Computed values

NiBaF6 (R-3m)
functional: r2SCAN+U
net magnetisation per formula unit: 0.00 μ_B

I2O5 (Fdd2)
functional: r2SCAN+rVV10
total spin moment: 0.00 μB per formula unit

Ga3Al3Ru2Mn4 (I4/mmm)
functional: PBEsol+SOC
remark: another spin order may be lower
total magnetic moment: 10.53 μB/formula unit

Mn2Cs3O4 (P21/c)
functional: r2SCAN+U
total magnetic moment: 0.00 μB per formula unit

CeNiPN (P4/nmm)
functional: r²SCAN
magnetic moment: 0.00 μB per formula unit

CoRh5 (P-3m1)
functional: rVV10
magnetic moment per formula unit: 2.05 μB

Zn2ScLiGe2 (P-3m1)
functional: r²SCAN
magnetic moment per formula unit: 0.00 μB

Y2Co2In (Immm)
functional: HSE
total magnetic moment: 2.72 μB per formula unit

CaO4 (I4/mcm)
functional: r²SCAN
total magnetic moment per formula unit: 0.00 μB

CoFe4Mn2 (C2)
functional: r²SCAN
remark: another spin order may be lower
net moment per formula unit: 20.15 μB

VMgCaI6 (P312)
functional: LDA
remark: another spin order may be lower
total spin moment: 3.00 μB/formula unit

Ga15RhGe4Sb8Te4 (Cm)
functional: r2SCAN+rVV10
total magnetic moment: 0.00 μB/formula unit

LiBH4 (P42/nmc)
functional: r²SCAN
magnetic moment: 0.00 μB per formula unit

HgMn3S3Te (Pmm2)
functional: GGA-PBEsol
remark: not the ground state
net magnetic moment: 14.38 μB per formula unit

ScMoGe (P4/nmm)
functional: r²SCAN
magnetic moment per formula unit: 0.00 μB

Zr6ON (R32)
functional: r²SCAN
magnetic moment: 0.00 μB per formula unit

N-phase NbNaO3
functional: r2SCANh
net moment per formula unit: 0.00 μB

CsSbF6 (R-3m)
functional: r²SCAN
total magnetic moment per formula unit: 0.00 μB

SnNi2Y5 (I4/mcm)
functional: r²SCAN
magnetic moment per formula unit: 0.3 μB

Ni4Pt3Fe (Immm)
functional: GGA-PBEsol
net magnetic moment: 6.92 μB per formula unit

Au2Hf (I4/mmm)
functional: vdW-DF3-opt2
total magnetic moment: 0.00 μB per formula unit

HgBi2O2SeS (Pmm2)
functional: r²SCAN
magnetic moment: 0.00 μB/formula unit

Ti2SiS5 (C2/m)
functional: r2SCAN+rVV10
remark: the magnetic order is undecided
net magnetic moment: 0.46 μB per formula unit

Ti3MoCo4 (R-3m)
functional: TM
remark: doubtful; another spin order may be lower
magnetic moment: 1.48 μB/formula unit

NbZr2Te2 (I4/mmm)
functional: r2SCAN+rVV10
total magnetic moment per formula unit: 0.00 μB

rutile MnF2 (P42/mnm)
functional: r2SCAN+D4
remark: in its own antiferromagnetic order
magnetic moment: 0.00 μB/formula unit

Al2Cr3V (P-3m1)
functional: r²SCAN
total magnetic moment: 6.50 μB per formula unit

Nb4Al4Si4C11 (P3m1)
functional: r²SCAN
net magnetic moment: 0.00 μB per formula unit

V3WS4Te4 (P-6m2)
functional: PBEsol+SOC
remark: another spin order may be lower
net magnetic moment: 2.52 μB/formula unit

MnS2 (Pa-3)
functional: GGA-PBEsol
remark: other calculations of this phase find no net moment
magnetic moment: 1.00 μB per formula unit

Mn2TeSe (R-3m)
functional: GGA-PBEsol
magnetic moment per formula unit: 0.00 μB

TiSr16Ge15O48 (Fm-3m)
functional: r2SCANh
magnetic moment per formula unit: 0.00 μB